With MACE-MPA-0 (machine-learned potential), we obtain for a Mg_Mn center (next to 6 Co and 2 Mn) in rhombohedral Co3Mn4 [No. 148] (substituted fraction x = 1/16) a substitutional energy of 0.75 eV. Calculations on TiO2(110) (P42/mnm) covered by RuAs2(101) with r2SCAN+rVV10 with HSE06 band edges yield a valence-band offset (film minus the substrate) of 2.58 eV and a conduction-band offset (film minus the substrate) of 0.20 eV. With r²SCAN, we obtain for tetragonal Al4Au3MgBa2 [No. 115] a mean Bader atomic volume of barium of 26.0 Å³, a mean Bader atomic volume of magnesium of 8.4 Å³, a mean Bader atomic volume of gold of 35.9 Å³ and a mean Bader atomic volume of aluminum of 16.5 Å³. With r²SCAN, we obtain for tetragonal Zn4CuMg5 [No. 123] a C11 of 72.2 GPa, a C12 of 55.7 GPa, a C13 of 56.7 GPa, a C33 of 66.6 GPa, a C44 of 55.2 GPa and a C66 of 56.5 GPa.